When ordered Ba<sub>2</sub>Sb<sub>0.5</sub>P<sub>0.5</sub> in P4/mmm is calculated with r2SCAN+rVV10, the abs(C<sub>Q</sub>) for Sb is 8.98 MHz, the highest Sb NQR frequency is 2.69 MHz, the principal component of the electric field gradient at the phosphorus site is 0.09 ×10²¹ V/m² and the η<sub>Q</sub>(P) is 0.00.
We ran r2SCAN on Ca<sub>2</sub>MgMnSe<sub>4</sub> in P2/m and found that its abs(C<sub>Q</sub>) for Mn is 3.45 MHz and its highest Mn NQR frequency is 1.03 MHz.
When ScMn<sub>2</sub>CP in Cmcm is calculated with r2SCAN, the abs(C<sub>Q</sub>) for Mn is 25.2 MHz, the highest Mn NQR frequency is 7.15 MHz, the principal component of the electric field gradient at the carbon site is -2.40 ×10²¹ V/m², the η<sub>Q</sub>(C) is 0.11, the principal component of the electric field gradient at the phosphorus site is 2.38 ×10²¹ V/m² and the η<sub>Q</sub>(P) is 0.38.
We ran r2SCAN+U on CaCrAs2O7 in P21/c and found that its abs(C<sub>Q</sub>) for Cr is 9.14 MHz and its highest Cr NQR frequency is 5.14 MHz.